crystal & symmetry & theory & result \\
\hline
trigonal CaMg$_2$F$_6$ & P$\bar{3}$1m & DFT (r2SCAN) & cell volume V (Z = 1) 112.2 Å³; volume per atom 12.47 Å³ \\
cubic Li$_2$MgIn & Fm$\bar{3}$m & DFT (LDA) & unit cell volume 278.5 Å³; number of formula units Z 4 \\
BaLaMnF7 & P21/c & r²SCAN+U & unit cell volume 588.4 Å³; number of atoms in the cell 40 \\
tetragonal Al$_2$SbAs & P$\bar{4}$m2 & DFT (LDA) & unit cell volume 102.5 Å³; number of formula units Z 1 \\
orthorhombic Lu$_2$WO$_6$ & P2$_1$2$_1$2$_1$ & hybrid DFT (HSE06) & cell volume V (36 atoms) 450.7 Å³ \\
orthorhombic RuPdO$_4$ & Cmmm & DFT (PBEsol) & unit cell volume (12 atoms) 126.2 Å³ \\
monoclinic RuAsSe & P2$_1$/c & DFT (PBEsol) & cell volume 207.5 Å³; number of atoms in the cell 12 \\
tetragonal Ni$_3$Sn & I4/mmm & hybrid DFT (HSE06) & volume of the unit cell 100.2 Å³; number of atoms in the cell 8 \\
TiReSe4 & P-3m1 & rev-vdW-DF2 & cell volume (12 atoms) 255.1 Å³; volume per atom 21.26 Å³ \\
orthorhombic Nb$_3$Mo$_{13}$ & Amm2 & HISS & cell volume 502.7 Å³; number of atoms in the cell 32; volume per atom 15.71 Å³ \\
tetragonal Zn$_5$Al$_2$S$_8$ & I$\bar{4}$m2 & DFT (r2SCAN) & cell volume 602.1 Å³; number of atoms in the cell 30 \\
KGa2PaBr8 & P2/m & r²SCAN+rVV10 & conventional cell volume (12 atoms) 441.5 Å³ \\
HgZnSe2 & I-42d & OFR2 & unit-cell volume 406.4 Å³; number of formula units Z 4; volume per atom 25.40 Å³ \\
orthorhombic Au$_3$CuNi$_2$Sn$_2$ & Amm2 & DFT (PBEsol) & volume of the unit cell (16 atoms) 260.3 Å³; volume per atom 16.27 Å³ \\
hcp Hf & - & DFT (PBE) & unit cell volume 45.14 Å³; number of atoms in the cell 2; volume per atom 22.57 Å³ \\
HfCrGe2 & Pbam & DFT (r2SCAN) & unit cell volume 774.7 Å³; number of atoms in the cell 48 \\
defect chalcopyrite CdIn2Te4 & I-4 & DFT (PBEsol) & volume of the conventional unit cell 478.3 Å³; number of formula units Z 2; volume per atom 34.16 Å³ \\
tetragonal BaAmVO$_4$ & I4mm & r²SCAN+U & unit cell volume (Z = 2) 194.5 Å³ \\
tetragonal ordered GeS$_{0.8}$Se$_{0.2}$ & I4/m & PET-OMat-S (machine-learned potential) & volume of the unit cell 415.0 Å³; number of atoms in the cell 20; volume per atom 20.75 Å³ \\
hexagonal PbGe$_3$ & P$\bar{6}$m2 & DFT (PBEsol) & unit cell volume (Z = 2) 215.9 Å³; volume per atom 26.98 Å³ \\
telluronevskite (Bi$_3$TeSe$_2$) & P$\bar{3}$m1 & hybrid DFT (HSE06) & unit cell volume (Z = 2) 391.9 Å³ \\
rhombohedral CsClF$_2$ & R$\bar{3}$m & PET-MAD-S 1.6 (machine-learned potential) & unit cell volume (hexagonal axes, Z = 3) 354.5 Å³ \\
orthorhombic TiAsTe & Immm & r²SCAN+rVV10 & conventional cell volume 240.6 Å³; number of formula units Z 4 \\
tetragonal CdZn$_4$Te$_5$ & I$\bar{4}$m2 & DFT (PBE) & unit-cell volume 616.1 Å³; number of formula units Z 2 \\
monoclinic NaNO$_3$ & P2/c & DFT (r2SCAN) & unit cell volume (Z = 2) 125.8 Å³ \\
hexagonal ZrCuIn & P6$_3$mc & DFT (PBEsol) & volume of the conventional unit cell 110.8 Å³; number of atoms in the cell 6 \\
orthorhombic Ti$_2$ZnO & Cmcm & DFT (r2SCAN) & unit-cell volume 199.6 Å³; number of formula units Z 4; volume per atom 12.47 Å³ \\
tetragonal AgInGeO$_4$ & I$\bar{4}$ & MACE-MPA-0 (machine-learned potential) & volume of the conventional unit cell (14 atoms) 243.3 Å³; volume per atom 17.38 Å³ \\
tetragonal LaAlGe & I4$_1$md & r²SCAN+SOC & cell volume V 282.7 Å³; number of formula units Z 4 \\
trigonal MgBe$_2$As$_2$ & P$\bar{3}$m1 & DFT (LDA) & conventional cell volume (5 atoms) 76.68 Å³ \\
Pt2Ag2Hg3 & I4/mmm & DFT (r2SCAN) & cell volume (14 atoms) 266.7 Å³ \\
rhombohedral K$_2$Zr(OH)$_6$ & R$\bar{3}$ & DFT (r2SCAN) & unit cell volume (hexagonal axes, Z = 3) 479.7 Å³ \\